Calculated properties

crystal & symmetry & system & method & remark & result \\
\hline
Mg$_{2}$Cd$_{4}$SeTe$_{5}$ & P3m1, No. 156 & - & GAM & - & softest optical mode frequency at q = 0 (negative if unstable) 16.98 cm^-1 \\
Li2Ba2US5 & C2/m, no. 12 & absolute temperature 300 K & r2SCAN meta-GGA & - & median group velocity of heat-carrying phonons along the direction of highest thermal conductivity 1.8 km s⁻¹; median phonon lifetime (heat-carrying modes, κ$_{max}$ direction) 12 ps \\
Sc(BH$_{4}$)$_{3}$ & Fm-3c, No. 226 & - & HSE06 hybrid DFT & - & calculated minimum direct band gap 4.93 eV; calculated band gap with SOC 4.92 eV \\
film of Ta$_{2}$O$_{5}$(111) [C2/c] on W(100) [Im-3m] & - & - & r2SCAN+rVV10 & this method missed its lab check & ion-clamped dielectric constant of the film perpendicular to its plane 5.03 \\
TbCuPb & P63mc & - & r2SCAN meta-GGA & - & Tb 5d contribution to N(E$_{F}$) in states per eV per Tb atom 0.23; Cu 3d contribution to N(E$_{F}$) in states per eV per Cu atom 0.033; Pb 6s contribution to N(E$_{F}$) in states per eV per Pb atom 0.003; Pb 6p contribution to N(E$_{F}$) in states per eV per Pb atom 0.072 \\
Ba2ZrO3 & Immm & - & r2SCAN meta-GGA & metallic, and in good metals electrons carry most of the heat & bulk modulus divided by modulus of rigidity 1.88; longitudinal speed of sound 4.88 km s⁻¹; sound velocity v$_{T}$ (shear mode) 2.72 km s⁻¹; average sound speed v$_{avg}$ 3.03 km s⁻¹; Debye temperature 337 K; κ$_{L}$,min 0.80 W m-1 K-1 \\
Ca$_{2}$Co$_{5}$B$_{4}$ & Fmmm, No. 69 & - & r2SCAN meta-GGA & - & V$_{zz}$ at the Ca nucleus 3.77 ×10²¹ V/m²; asymmetry parameter of the electric field gradient at Ca 0.87; absolute value of the nuclear quadrupole coupling constant of calcium 3.72 MHz; maximum calcium nuclear quadrupole resonance (NQR) frequency 0.733 MHz; V$_{zz}$ at the B nucleus 0.67 ×10²¹ V/m²; asymmetry parameter of the electric field gradient at B 0.35 \\
NbGa$_{3}$(001) [I4/mmm] on MgGeAs$_{2}$(001) [I-42d] & - & - & r2SCAN+rVV10 with HSE06 band edges & this method failed a lab check: a barrier's change between two metals on one substrate & n-SBH 1.07 eV; p-SBH 0.44 eV \\